Computed values

Task: estimate the Meep, on r²SCAN with the gap of HSE06 result for TbRbSe₂ (R3̄m, no. 166) (gap: HSE06, wavelength: 354, period: 100, width: 30, height: 150).
Answer: polarization extinction ratio (PER) of the wire grid at 354 nm 3.7 dB and pass-axis transmittance of the wire grid at 354 nm 90 %